First-principles data

Li₄AgCuBi₂ (R3m)
functional: PET-OMat-S (machine-learned potential)
c44: 13.29 GPa

Li2IrAl (F-43m)
functional: linear response in PBEsol
electron-phonon coupling parameter λ_el-ph: 0.25

CaMgSi (Pnma)
functional: DFT-r2SCAN
magnetic moment per atom: 0.00 μB per atom

TaNb2WC2 (P3m1), neutral C vacancy (next to 3 Nb and 3 W), 24-atom cell, from the pure elements
functional: DFT-PBE
defect formation energy: 2.59 eV